geikielite (magnesium titanate) (R-3, rhombohedral) by vdW-DF3-opt2 => total spin moment per formula unit 0.00 μB
HfPdFeGa (F-43m, cubic) by WC (remark: not the ground state; doubtful: the run may have ended in a false, metastable or unconverged electronic or spin state) => total spin moment per formula unit 1.13 μB
Na3Gd3Mg2S8 (C2) by PBE => total spin moment per formula unit 7.00 μB
vanadyl molybdate (P4/n, tetragonal) by BEEF-vdW (remark: doubtful; other calculations of this phase find no net moment) => total spin moment per formula unit 0.99 μB
Cs2CaMn2Te4 (C2/m, monoclinic) by r²SCANh => total spin moment per formula unit 0.00 μB
KBi2VO6 (R3) by r2SCAN => total spin moment per formula unit 0.00 μB
WNiRu (P21/m, monoclinic) by r2SCAN => total spin moment per formula unit 0.00 μB
thallium(III) sulfide (R-3m, rhombohedral) by r²SCAN+rVV10 => total spin moment per formula unit 0.00 μB
La2FeAlO6 (P4/mmm) by WC (remark: another spin order may be lower) => total spin moment per formula unit 2.49 μB
SrZnB2O5 (Pc, monoclinic) by PBE => total spin moment per formula unit 0.00 μB
Co5Al2Te3 (P-3m1, trigonal) by r²SCAN+rVV10 (remark: the magnetic order is undecided) => total spin moment per formula unit 9.67 μB
tantalum dinitride (Pcca, orthorhombic) by r2SCAN => total spin moment per formula unit 0.00 μB